DFT results

CrHfF$_6$ (R$\bar{3}$) by MACE-MPA-0 (machine-learned potential) => unit-cell volume (hexagonal axes) 423.5 Å³, number of atoms in the cell 24
Ru$_2$CoNiSi$_8$ (R3m) by DFT (PBEsol) => cell volume (hexagonal axes, Z = 3) 493.9 Å³
NbV$_3$O$_8$ (C2/m) by DFT (PBEsol) => unit-cell volume 245.0 Å³, number of atoms in the cell 24
WNi$_3$ (I4/mmm) by HSE06 hybrid DFT => conventional cell volume (Z = 2) 91.94 Å³